DFT results

According to HSE06, Au2Cu2TiS4 (I-42m) has a unit cell volume (Z = 2) of 354.7 Å³.
According to HSE12, Mg2TaO3 (P-3m1) has a unit cell volume (Z = 1) of 57.54 Å³.
At the vdW-DF-cx level, RbClF (I4/mmm) shows a unit cell volume of 294.9 Å³, a number of formula units Z of 4 and a volume per atom of 24.58 Å³.
At the r2SCAN level, Ru3Zn (P4/mmm) shows a unit cell volume of 54.12 Å³ and a number of formula units Z of 1.